Computed values

K2PdS2 (Immm), at 300 K
functional: r²SCAN
single-grain lattice thermal conductivity κl (a axis, 100 nm grain): 5.7 W/m·K
grain-interior phonon thermal conductivity parallel to b at 100 nm grain size: 1.4 W/m·K
lattice contribution to the thermal conductivity along c within one grain of size 100 nm: 1.4 W/m·K

Ti2Pt2InSb (I-42d), temp. 600 K
functional: r²SCAN
single-grain lattice thermal conductivity κl (a axis, 100 nm grain): 3.8 W/m·K
grain-interior phonon thermal conductivity parallel to b at 100 nm grain size: 3.8 W/m·K
lattice contribution to the thermal conductivity along c within one grain of size 100 nm: 3.7 W/m·K

Y4SnTe4 (C2/m), at 300 K
functional: r²SCAN+rVV10
remark: metallic, and in good metals electrons carry most of the heat; the lattice part leaves out scattering by electrons, so may be too high
single-grain lattice thermal conductivity κl (a axis, 100 nm grain): 2.1 W/m·K
grain-interior phonon thermal conductivity parallel to b at 100 nm grain size: 3.9 W/m·K
lattice contribution to the thermal conductivity along c within one grain of size 100 nm: 2.3 W/m·K

tetragonal Ba2YCu3O6, temp. 300 K
functional: r²SCAN
single-grain lattice thermal conductivity κl (a axis, 100 nm grain): 4.2 W/m·K
grain-interior phonon thermal conductivity parallel to b at 100 nm grain size: 4.2 W/m·K
lattice contribution to the thermal conductivity along c within one grain of size 100 nm: 1.1 W/m·K

Zn2SnSiN4 (Pmn21), at 600 K
functional: r²SCAN
single-grain lattice thermal conductivity κl (a axis, 100 nm grain): 7.7 W/m·K
grain-interior phonon thermal conductivity parallel to b at 100 nm grain size: 5.9 W/m·K
lattice contribution to the thermal conductivity along c within one grain of size 100 nm: 7.8 W/m·K

La2Hf2O5Te2 (I4/mmm), temp. 300 K
functional: r²SCAN+rVV10
single-grain lattice thermal conductivity κl (a axis, 100 nm grain): 6.3 W/m·K
grain-interior phonon thermal conductivity parallel to b at 100 nm grain size: 6.3 W/m·K
lattice contribution to the thermal conductivity along c within one grain of size 100 nm: 1.2 W/m·K

C8H10O8P2U (P21/c), temp. 300 K
functional: r²SCAN+rVV10
single-grain lattice thermal conductivity κl (a axis, 100 nm grain): 1.2 W/m·K
grain-interior phonon thermal conductivity parallel to b at 100 nm grain size: 1.1 W/m·K
lattice contribution to the thermal conductivity along c within one grain of size 100 nm: 0.91 W/m·K

AgMn2InTe4 (I-42m), temp. 300 K
functional: r²SCAN+rVV10
single-grain lattice thermal conductivity κl (a axis, 100 nm grain): 1.4 W/m·K
grain-interior phonon thermal conductivity parallel to b at 100 nm grain size: 1.4 W/m·K
lattice contribution to the thermal conductivity along c within one grain of size 100 nm: 1.3 W/m·K

BaSiTeO6 (P-31c), at 600 K
functional: r²SCAN
single-grain lattice thermal conductivity κl (a axis, 100 nm grain): 4.2 W/m·K
grain-interior phonon thermal conductivity parallel to b at 100 nm grain size: 4.2 W/m·K
lattice contribution to the thermal conductivity along c within one grain of size 100 nm: 1.8 W/m·K

SrPdIrO6 (P-31c), temp. 600 K
functional: r²SCAN
single-grain lattice thermal conductivity κl (a axis, 100 nm grain): 3.2 W/m·K
grain-interior phonon thermal conductivity parallel to b at 100 nm grain size: 3.2 W/m·K
lattice contribution to the thermal conductivity along c within one grain of size 100 nm: 1.4 W/m·K

Ba2InO3Br (P4/nmm), temp. 300 K
functional: r²SCAN
single-grain lattice thermal conductivity κl (a axis, 100 nm grain): 2.1 W/m·K
grain-interior phonon thermal conductivity parallel to b at 100 nm grain size: 2.1 W/m·K
lattice contribution to the thermal conductivity along c within one grain of size 100 nm: 0.62 W/m·K

barium monoaluminate (Ama2), temp. 300 K
functional: r²SCAN
grain-interior phonon thermal conductivity parallel to b at 100 nm grain size: 1.5 W/m·K